First-principles data

| Compound | Symmetry | Theory | Result |
|---|---|---|---|
| TmPd2Ge | Pnma | r2SCAN meta-GGA | Im ε_inter at ħω = 0.5 eV 45; Im ε_inter at ħω = 0.75 eV 36; Im ε_inter at ħω = 1 eV 27; Im ε_inter at ħω = 1.25 eV 26; Im ε_inter at ħω = 1.5 eV 25; Im ε_inter at ħω = 2 eV 23 |
| Ho2CdGe2 | P4/mbm | r2SCAN meta-GGA | Im ε_inter at ħω = 3 eV 21; Im ε_inter at ħω = 5 eV 8.3 |